| Compound | Space group | measured | Functional | Result |
|---|---|---|---|---|
| AmTe | Fm-3m | - | r2SCAN+rVV10 | site moments (Am) 6.62 μB; site moments (Te) -0.09 μB |
| monoclinic Na3MnCr2Te6 | C2/m | - | r2SCAN+rVV10 | site moments (Mn) 4.20 μB; site moments (Cr) 3.21 μB |
| Rb2GeVF6 | Fm-3m | - | r2SCAN+U | site moments (V) 2.28 μB |
| cubic ZnMn2Te4 | Fd-3m | - | r2SCAN+rVV10 | site moments (Zn) 0.04 μB; site moments (Mn) 4.10 μB; site moments (Te) -0.10 μB |
| tetragonal TiFeZn | I4mm | - | r2SCAN | site moments (Ti) -0.83 μB; site moments (Fe) 2.35 μB; site moments (Zn) -0.06 μB |
| Zr6NiZn2 | P-62m | - | r2SCAN | site moments (Ni) 0.05 μB |
| tetragonal TiV2Fe3 | P4/mmm | - | r2SCAN | site moments (Ti) -0.82 μB; site moments (V) -1.41 μB |
| monoclinic Ba2CePaP4 | P2/m | - | r2SCAN+rVV10 | site moments (Ce) 0.82 μB |
| hexagonal GdZnIn | P6_3/mmc | - | r2SCAN | site moments (Gd) 7.28 μB |
| tetragonal EuAgSeF | P4/nmm | - | r2SCAN | site moments (Eu) 6.73 μB |
| hexagonal LuScIn | P6_3/mmc | - | r2SCAN | site moments (Lu) 0.21 μB; site moments (Sc) 0.26 μB; site moments (In) -0.04 μB |
| tetragonal MnOCl3 | P4_2/mnm | - | r2SCAN+U+rVV10 | site moments (Mn) 2.59 μB; site moments (O) -0.47 μB |
| Mn3GeN | Pm-3m | - | r2SCAN | site moments (Ge) -0.04 μB |
| FeCo2SnN | P4/mmm | - | r2SCAN | site moments (Fe) 2.34 μB; site moments (Co) -0.68 μB |
| tetragonal HfNiRu2B | P4/mmm | - | r2SCAN | site moments (Hf) -0.07 μB; site moments (Ni) 0.38 μB; site moments (Ru) 0.31 μB |
| monoclinic Tl2NiPu3O12 | C2/m | - | r2SCAN | site moments (Ni) 1.51 μB |
| cubic Y12Co6Bi | Im-3 | - | r2SCAN | site moments (Y) -0.12 μB; site moments (Co) 0.95 μB |
| Sr3EuN2Cl2 | Cm | - | r2SCAN | site moments (Eu) 6.66 μB |
| tetragonal Ca2CoNi3As4 | P-4m2 | - | r2SCAN | site moments (Co) 1.50 μB |
| monoclinic Mn2Cu3Au4 | C2/m | - | r2SCAN | site moments (Mn) 4.14 μB |
| cubic NaEuHfNbO6 | F-43m | - | r2SCAN | site moments (Eu) 6.80 μB; site moments (Nb) 0.04 μB |
| cubic Ba2NiReO6 | Fm-3m | Ba2NiReO6 (six-layer hexagonal, P3m1): ordered moment = 1.6 μB (for Ni, along c, neutron powder diffraction) | r2SCAN | site moments (Ni) 1.70 μB; site moments (Re) 0.48 μB; site moments (O) 0.06 μB |
| Hf6Co5Ru | Immm | - | r2SCAN | site moments (Ru) 0.26 μB |
| orthorhombic K3FeO4 | Pnma | - | r2SCAN+U | site moments (Fe) 2.29 μB |